DFT results

| crystal | space group | method | result |
|---|---|---|---|
| BaAu3Zn2 | #63 | r²SCAN | unit cell volume 520.3 Å³; number of atoms in the cell 24 |
| Ag2V2F15 | #2 | r2SCAN+U | unit cell volume 295.4 Å³; number of formula units Z 1 |
| Cd(OH)F (cadmium hydroxyfluoride) | #186 | r2SCAN+rVV10 | unit cell volume (Z = 2) 91.84 Å³; volume per atom 11.48 Å³ |
| SrYMnFeO6 | #146 | r2SCAN+U | unit cell volume (hexagonal axes, 30 atoms) 337.8 Å³ |
| Ti3Co2Cu | P4/mmm | EAM (force field) | unit cell volume (Z = 1) 86.14 Å³; volume per atom 14.36 Å³ |
| VTe2 | P-3m1 | r2SCAN+rVV10 | unit cell volume 77.31 Å³; number of formula units Z 1 |
| Ag | Fm-3m | EAM (force field) | unit cell volume (4 atoms) 68.40 Å³ |
| PbMgSe2 | #156 | PET-MAD-S 1.6 (machine-learned potential) | unit cell volume 128.7 Å³; number of formula units Z 1 |